DFT results

r²SCAN+SOC run on Na4Ge2S5 (space group P-1) finished: valence-band spin splitting = 0.00 meV, valence-band spin-splitting strength α_v = 0.00 eV Å, conduction-band spin splitting = 0.00 meV, conduction-band spin-splitting coefficient α = 0.00 eV Å
HSE06 run on Rb2Pb2Te2Se (space group C2/m) finished: calculated E_gap = 1.35 eV
HSE06+SOC run on CaSb4Te7 (space group P-3m1) finished: relaxation-time-normalized electrical conductivity of the undoped crystal at 300 K = 0.024 ×10¹⁸ per Ω m s, relaxation-time-normalized electrical conductivity of the undoped crystal at 600 K = 0.32 ×10¹⁸ per Ω m s, relaxation-time-normalized electrical conductivity of the undoped crystal at 900 K = 0.94 ×10¹⁸ per Ω m s
r²SCAN+U run on Ni3B7O13I (space group F-43c) finished: Ni root mean square displacement (1D RMSD) at 298 K = 0.102 angstrom, B root mean square displacement (1D RMSD) at 298 K = 0.063 angstrom, O root mean square displacement (1D RMSD) at 298 K = 0.062 angstrom, I root mean square displacement (1D RMSD) at 298 K = 0.111 angstrom
r²SCAN+rVV10 run on Cs(NH3)OH (space group P21/c), (001) slab, terminated by H (out of CsH2), with H, N, half a layer of H, N, H, Cs, half a layer of H, H, CsH (out of CsH2) and H beneath, from the bulk band edges finished: VBM depth below vacuum = 4.39 eV
r²SCAN+rVV10 run on C16H20MnN6O8 (space group P-1) finished: C44 = 16.4 GPa, C55 = 12.5 GPa, C66 = 14.3 GPa, C14 = -1.2 GPa, C15 = -1.0 GPa, C16 = -1.4 GPa
r²SCAN+rVV10 run on I-43d Bi4Ge3O12(100)/Pnna GeAsSe(001) finished: separation work = 0.155 J m-2, shortest interfacial contact distance = 1.76 angstrom
r²SCAN+rVV10 run on BaCdOTe (space group P63mc) finished: volume = 27.8 Å3/atom
HSE06 run on CsSrBi (space group P4/nmm), pressure: 3 GPa finished: c33 = 40.18 GPa, c44 = 1.89 GPa, isotropic Poisson ratio (VRH) = 0.393
r²SCAN run on YMg2Zn4 (space group Immm) finished: real part ε_1 of the complex permittivity for 633 nm light = -13, imaginary dielectric function ε_2(633 nm) = 18
r²SCAN run on ordered Ta0.2Nb0.8C (space group Immm) finished: formation energy per atom = -0.65 eV/atom
r²SCAN+rVV10 shifted to the HSE06 gap run on C2H2KN9 (space group P21/c) finished: refractive index along c* at a wavelength of 589 nm = 1.54, refractive index n_b at 589 nm = 1.81, refractive index n_a at 589 nm = 1.91